Simulation summary

At the r2SCAN+rVV10 level, the SiO$_{2}$ (100) [P4$_{1}$2$_{1}$2]/rhombohedral RbLuO$_{2}$ (10$\bar{1}$4) interface shows a shortest interatomic distance across the interface of 1.60 Å.
At the r2SCAN+rVV10 level, the rhombohedral Sb (0001)/orthorhombic Sn$_{2}$S$_{3}$ (001) interface shows a shortest interatomic distance across the interface of 3.41 Å and a dipole potential step across the interface of -0.24 eV.
According to r2SCAN+rVV10, the trigonal IrGe$_{4}$ (0001)/face-centered cubic Ag (111) interface has a shortest interatomic distance across the interface of 2.46 Å and a ΔΦ (IrGe$_{4}$ relative to Ag) of 0.242 eV.
According to r2SCAN+rVV10, the cubic HfN (100)/cubic PtP$_{2}$ (110) interface has a shortest interatomic distance across the interface of 2.34 Å and a dipole potential step across the interface of -3.05 eV.
At the r2SCAN+rVV10 level, Pm-3n Nb3Pt(111) on Fm-3m Mg2Sn(111) shows a shortest interatomic distance across the interface of 2.65 Å and a dipole potential step across the interface of 0.77 eV.
At the r2SCAN+rVV10 level, the α-Al (100)/tetragonal Ca$_{4}$As$_{2}$O (001) interface shows a shortest interatomic distance across the interface of 2.68 Å and a dipole potential step across the interface of 1.56 eV.
At the r2SCAN+rVV10 level, Fddd BaAu2P4(001) on I4/mmm Ca4P2O(001) shows a shortest interatomic distance across the interface of 2.21 Å.
At the r2SCAN+rVV10 level, the cubic NbC (100)/monoclinic ScTaO$_{4}$ (010) interface shows a shortest interatomic distance across the interface of 2.23 Å and a dipole potential step across the interface of 0.347 eV.
According to r2SCAN+rVV10, the cubic In$_{2}$O$_{3}$ (100)/cubic SnTe (100) interface has a shortest interatomic distance across the interface of 2.04 Å.
According to r2SCAN+rVV10, the cubic CoGa (110)/monoclinic La$_{2}$SiO$_{5}$ (100) interface has a shortest interatomic distance across the interface of 1.96 Å and a dipole potential step across the interface of 2.35 eV.
At the r2SCAN+rVV10 level, the face-centered cubic Rh (111)/α-GaF$_{3}$ (01$\bar{1}$2) interface shows a shortest interatomic distance across the interface of 2.20 Å and a dipole potential step across the interface of -0.88 eV.
According to r2SCAN+rVV10, the tetragonal MoO$_{2}$ (100)/hexagonal ZnS (10$\bar{1}$0) [4H polytype] interface has a shortest interatomic distance across the interface of 1.99 Å and a dipole potential step across the interface of -0.294 eV.